First-principles data

Q: What does PBE give for tetragonal AlIr2LaSi (I4mm)?
A: The modulus of rigidity (G) is 81.2 GPa and the E is 203 GPa.

Task: estimate the HSEsol result for tetragonal RuZrN (P4/nmm).
Answer: magnetization M 0.26 Bohr magnetons per atom

Q: What does r²SCAN+U, scaled to measurement give for BiCd2O2(PO4) (Pna21)?
A: The Mn²⁺ emission energy (r2SCAN+U) is 1.72 eV.

Q: What does PET-OMAD-S (machine-learned potential) give for tetragonal NaKH2 (P4/mmm) (remark: doubtful: the cell and its end members may not have kept one structure)?
A: The mixing energy relative to NaH and KH in the Fm-3m structure is 47.03 meV per atom.

Task: estimate the PET-MAD-S 1.6 (machine-learned potential) result for tetragonal PtRhIr2 (P4mm).
Answer: single-crystal elastic constant C44 158.1 GPa, Poisson's ratio νH in the Hill approximation 0.264, polycrystalline longitudinal sound velocity 4.791 km/s, transverse sound velocity vt of the polycrystalline aggregate 2.714 km/s and Debye temperature from elastic constants 369.4 K

Q: What does r²SCAN+rVV10 give for hexagonal NaC6 (P6/mmm)?
A: The atomic volume is 10.4 Å3/atom.

Q: What does r²SCAN+rVV10 give for tetragonal Mn2NaSbS (I41md)?
A: The ρ is 4.15 g/cc and the crystal binding energy relative to isolated atoms is 3.48 eV atom⁻¹.

Q: What does r2SCAN give for cubic PdLaSb (F-43m)?
A: The formation energy is -1.25 eV atom⁻¹.

Q: What does r2SCAN give for tetragonal Ni4Co9La2Ca4Sb (I4/mcm)?
A: The maximum magnetic moment on an individual atom is 1.91 Bohr magnetons, the magnetic polarization J is 0.53 T, the absolute DOS spin polarization at EF is 43 % and the magnetic energy difference ΔE = E_other − EFM (lowest-energy other order) is 9 meV per magnetic atom.

Task: estimate the r2SCAN result for monoclinic MoHfSb4 (Cm).
Answer: ρ 9.12 g/cc, formation energy ΔEcp relative to the most competing phases -5 meV per atom, crystal binding energy relative to isolated atoms 3.93 eV atom⁻¹ and DOS at EF 0.07 per eV per atom

Task: estimate the PET-OMAD-S (machine-learned potential) result for CdZnTe2 (P-4m2).
Answer: atomic volume 31.0 Å3/atom

Q: What does r²SCAN+rVV10 give for 3R-Nb2CS2?
A: The highest nuclear quadrupole resonance frequency of ⁹³Nb is 3.81 MHz.